compound & symmetry & method & result & measured \\
\hline
TiPt6Al & P4/mmm & r2SCAN meta-GGA & shear elastic modulus 103 GPa; Young's modulus E 273 GPa; Poisson coefficient 0.32; mass per unit volume 17.4 g/cc; bulk modulus of elasticity 252 GPa; universal anisotropy index A^U 0.23 & - \\
LaNi$_3$Zn$_2$ & P6/mmm, #191 & r2SCAN meta-GGA & shear elastic modulus 49.5 GPa; Young's modulus E 131 GPa; Poisson coefficient 0.32; mass per unit volume 8.09 g/cc; bulk modulus of elasticity 121 GPa; universal anisotropy index A^U 0.08 & - \\
VRh$_2$Be & Fm$\bar{3}$m, #225 & DFT (PBEsol) & shear elastic modulus 36 GPa; Young's modulus E 102 GPa & - \\
NdNiGe & Pnma, #62 & r2SCAN meta-GGA & shear elastic modulus 44 GPa; Young's modulus E 113 GPa & - \\
CaCu5-type YNi$_5$ & - & r2SCAN meta-GGA & shear elastic modulus 78.5 GPa; Young's modulus E 203 GPa; Poisson coefficient 0.29; mass per unit volume 7.99 g/cc; bulk modulus of elasticity 164 GPa; universal anisotropy index A^U 0.11 & density 7.76 g/cm³ (CaCu5 type, X-ray density from lattice constants) \\
La$_2$Zn$_{17}$ & R$\bar{3}$m, #166 & r2SCAN meta-GGA & shear elastic modulus 61 GPa; Young's modulus E 148 GPa & - \\
Ba$_{16}$Zn$_8$OsW$_7$O$_{48}$ & Fm$\bar{3}$m, #225 & r2SCAN meta-GGA & shear elastic modulus 62 GPa; Young's modulus E 162 GPa & - \\
MnPt2Cu & P4/mmm & r2SCAN meta-GGA & shear elastic modulus 71.0 GPa; Young's modulus E 190 GPa; Poisson coefficient 0.34; mass per unit volume 15 g/cc; bulk modulus of elasticity 194 GPa; universal anisotropy index A^U 1.3 & - \\
bismuth indate & Pnma, #62 & r2SCAN meta-GGA & shear elastic modulus 60 GPa; Young's modulus E 159 GPa & - \\
SrCa15 & P4/mmm & r2SCAN meta-GGA & shear elastic modulus 8.7 GPa; Young's modulus E 22.5 GPa; Poisson coefficient 0.28; mass per unit volume 1.63 g/cc; bulk modulus of elasticity 17.4 GPa; universal anisotropy index A^U 3.7 & - \\
Tl$_5$Nb$_2$S$_4$Br$_9$ & Immm, #71 & r2SCAN+rVV10 & shear elastic modulus 9.6 GPa; Young's modulus E 25.4 GPa; Poisson coefficient 0.32; mass per unit volume 5.96 g/cc; bulk modulus of elasticity 23.6 GPa; universal anisotropy index A^U 1.8 & - \\
Sc6Sn2O & Fm-3m & r2SCAN meta-GGA & shear elastic modulus 46 GPa; Young's modulus E 117 GPa & - \\